First-principles data

At the r2SCAN level, Cs2HgF4 (space group #139) shows an isochoric heat capacity (50 K) of 87.5 J/(mol K), an isochoric heat capacity (100 K) of 130.2 J/(mol K), an isochoric heat capacity (200 K) of 157.5 J/(mol K), an isochoric heat capacity (298 K) of 165.9 J/(mol K), an isochoric heat capacity (600 K) of 172.2 J/(mol K) and an isochoric heat capacity (1000 K) of 173.6 J/(mol K).